First-principles data

double perovskite Ca2NiWO6 by r2SCAN+U => electric field gradient V_zz at Ca -2.11 ×10²¹ V/m², Ca quadrupolar asymmetry parameter η_Q 0.23, magnitude of the Ca quadrupole coupling constant 2.09 MHz, position of the highest-frequency peak in the calcium NQR spectrum 0.444 MHz, electric field gradient V_zz at Ni -0.85 ×10²¹ V/m², Ni quadrupolar asymmetry parameter η_Q 0.62
YPa2S3 (I4/mmm) by DFT (r2SCAN) => calculated E_g (with SOC) 0.00 eV
(10-10) K2Fe4O7 surface (P-31m) by the study of adsorption in HSE06+D4 (starting from r2SCAN's structures) => E_ads(H) from HSE06+D4 0.37 eV
Ca2S5O (C2) by Hartree-Fock (remark: doubtful: the cell and its end members may not have kept one structure) => E_mix (ref. CaO3 and CaS3, both Aea2) 25.15 meV/atom
TaFe4Zn (F-43m) by hybrid DFT (HSE06) => calculated energy band gap 0.00 eV
Y5RuZn4 (P4/mmm) by DFT (r2SCAN) => heat of formation -0.39 eV atom⁻¹
Sr2InSi2 (P4/mbm) by DFT (r2SCAN) => heat of formation -0.44 eV atom⁻¹
Rb2AgPuCl6 (I4/m) by r2SCAN+U => centroid of the occupied Pu 5f PDOS (E_VBM = 0) -0.51 eV, chlorine 3p occupation number per atom 5.5, centroid of the occupied Cl 3p PDOS (E_VBM = 0) -2.85 eV
Ti5Sn (Cmmm) by DFT (r2SCAN) => electric field gradient V_zz at Sn 3.04 ×10²¹ V/m², Sn quadrupolar asymmetry parameter η_Q 0.02
Nd3Rh2Ge2 (Pbcm) by the free ion's multiplets => free-ion μ_eff of the f ion at 300 K 3.7 μ_B
V4Cr3Co (Pmmm) by DFT (r2SCAN) => shortest V–Cr bond length 2.49 angstrom, shortest V–Co bond length 2.52 angstrom
Mg2Cd8S6TeSe3 (Pm), at a pressure of 6 GPa by HSEsol => calculated energy band gap 1.78 eV